Formula	Space group	Theory	Result
K<sub>2</sub>Ac<sub>2</sub>Zr<sub>3</sub>O<sub>10</sub>	I4/mmm, #139	r2SCAN	minimum Zr–O interatomic distance 1.91 Å; minimum Ac–O interatomic distance 2.65 Å; minimum K–O interatomic distance 2.66 Å
Na<sub>2</sub>AgAsS<sub>4</sub>	I-4, #82	PET-MAD-S 1.6 (machine-learned potential)	arithmetic mean of the Voigt and Reuss shear moduli 10.73 GPa; Hill-averaged Young's modulus 28.96 GPa; elastic stiffness constant C<sub>11</sub> 55.37 GPa; elastic stiffness constant C<sub>12</sub> 29.36 GPa; elastic stiffness constant C<sub>13</sub> 23.97 GPa; elastic stiffness constant C<sub>33</sub> 34.86 GPa